CsCl-type YAg(100)/orthorhombic FeP2(010) interface, lattice match 4; r2SCAN+rVV10; shortest distance across 2.62 Å; interface dipole -1.97 eV
hexagonal Ti(10-10)/L-Mg2NF(001) interface; r2SCAN+rVV10; shortest distance across 1.97 Å; interface dipole 1.78 eV
rutile-type RuO2(110)/orthorhombic Na2S5(110) interface; r2SCAN+rVV10; shortest distance across 2.20 Å; interface dipole 1.27 eV
cubic BAs(110)/orthorhombic Sr3P4(100) interface; r2SCAN+rVV10; shortest distance across 1.90 Å; interface dipole 0.95 eV
face-centered cubic Al(111)/orthorhombic Ag2SeO4(001) interface; r2SCAN+rVV10; shortest distance across 1.76 Å; interface dipole -1.70 eV
R32 Ni3S2(10-11) on Cmc21 K2S3(100); r2SCAN+rVV10; shortest distance across 2.12 Å; interface dipole 0.39 eV
full-Heusler Co2MnSn(110)/cubic AlAs(110) interface; r2SCAN+rVV10; shortest distance across 2.34 Å; interface dipole 0.34 eV
P63/mmc Cd(10-10) on Pnma LaAsTe(001); r2SCAN+rVV10; shortest distance across 2.76 Å; interface dipole 0.229 eV
P63/mcm Ti5Si3(10-10) on Cmc21 BaZnF4(010); r2SCAN+rVV10; shortest distance across 2.02 Å; interface dipole 1.68 eV
I4/mmm VNi3(001) on Cmc21 Gd3GaO6(110); r2SCAN+rVV10; shortest distance across 1.74 Å; interface dipole 1.86 eV
monoclinic MoO2(100)/tetragonal CdZnTe2(100) [zincblende (110)] interface; r2SCAN+rVV10; shortest distance across 2.24 Å; interface dipole 0.0426 eV
hexagonal SrPd5(0001)/hexagonal SrIn2P2(0001) interface; r2SCAN+rVV10; shortest distance across 2.31 Å; interface dipole 0.589 eV